First-principles data

## MgZn3SeTe3 (#25)
r2SCAN results
formation energy: -0.76 eV per atom

## Cu3InGa2Te6 (#8)
PET-OMAD-S (machine-learned potential) results
volume: 27.9 Å³ per atom

## Sc6Ru5Rh (Immm)
r2SCAN results
mean Bader charge (Sc): 1.49 e
mean Bader charge (Ru): -1.49 e
mean Bader charge (Rh): -1.51 e

## ordered Ta0.5Nb0.5 (#11)
HSEsol results
calculated band gap: 0.00 eV

## Ba6Co11Ga2O26 (#164)
r2SCAN+U results
hole mass (in the ab plane): 8.9 m_e

## Y2Co3Ru (#166), double counting: fixed, bands: r2scan, kelvin: 600
r2SCAN+DMFT at 600 K with a fixed double counting results
magnetic ions' share of the states at the poorer edge of the gap by DMFT, taken as 0 if there is no gap or a wide band sets it: 0.00 %

## CsKRe2O8 (#166)
r2SCAN results
energy above hull: 25 meV/atom
cohesive energy: 5.31 eV/atom
density: 4.83 g/cm³
formation energy with spin-orbit coupling: -2.019 eV/atom

## TbYO2Te (#11)
r2SCAN results
remark: 4f levels left out
energy above hull: 0.0 meV/atom
density: 6.61 g/cm³
formation energy with spin-orbit coupling: -3.269 eV/atom

## Li2CoW2O8 (#2), calculated at 600 K
r2SCAN+U results
lattice thermal conductivity within one 100 nm grain (a): 2.5 W/(m K)
lattice thermal conductivity within one 100 nm grain (b): 2.2 W/(m K)
lattice thermal conductivity within one 100 nm grain (c): 2.1 W/(m K)

## Ga4P2AsSb (#156)
PBEsol results
formation energy: -0.25 eV per atom

## Ti6BSb2 (P-62m)
PBEsol results
remark: without LO-TO splitting
highest zone-center phonon: 573 cm⁻¹

## La6MoO12 (R-3)
r2SCAN results
shear modulus: 53.6 GPa
Young's modulus: 141 GPa
Poisson ratio: 0.32
density: 6.12 g/cm³
hydrostatic bulk modulus: 130 GPa
universal anisotropy index: 0.05